LaRu2C2 in Fddd by DFT-r2SCAN → (ρλ)_max (worst transport axis) 26.5 ×10⁻¹⁶ Ω m²
orthorhombic VCu₂Rb₂Te₄ in C222, No. 21 by r2SCAN+rVV10 → (ρλ)_max (worst transport axis) 398 ×10⁻¹⁶ Ω m², charge-current spin polarization Pj 100 %
monoclinic Nb₅SnSe₈ in C2/m, No. 12 by DFT-r2SCAN → (ρλ)_max (worst transport axis) 153 ×10⁻¹⁶ Ω m²
tetragonal Al₅CuFe₄ in P4/mmm, No. 123 by DFT-r2SCAN → (ρλ)_max (worst transport axis) 83.1 ×10⁻¹⁶ Ω m²
hexagonal Ga₃Ho₅ in P6₃/mcm, No. 193 by DFT-r2SCAN → (ρλ)_max (worst transport axis) 46.4 ×10⁻¹⁶ Ω m², charge-current spin polarization Pj 0.0 %
ZrTiCN in R3m by DFT-r2SCAN → (ρλ)_max (worst transport axis) 10.3 ×10⁻¹⁶ Ω m²
orthorhombic Ga₄IrRhLa₂ in Amm2, No. 38 by DFT-r2SCAN → (ρλ)_max (worst transport axis) 17.3 ×10⁻¹⁶ Ω m²
YSnSe in I4/mmm by r2SCAN+rVV10 → (ρλ)_max (worst transport axis) 105 ×10⁻¹⁶ Ω m²
rhombohedral Ag₂NiMg₄ in R-3m, No. 166 by DFT-r2SCAN → (ρλ)_max (worst transport axis) 16.0 ×10⁻¹⁶ Ω m²
orthorhombic MnCaB₄ in Pbam, No. 55 by DFT-r2SCAN → (ρλ)_max (worst transport axis) 67.9 ×10⁻¹⁶ Ω m²
Ti2TaIr in P42/mmc by DFT-r2SCAN → (ρλ)_max (worst transport axis) 13.8 ×10⁻¹⁶ Ω m²
Y2Co2B2C in C2/m by DFT-r2SCAN → (ρλ)_max (worst transport axis) 33.4 ×10⁻¹⁶ Ω m²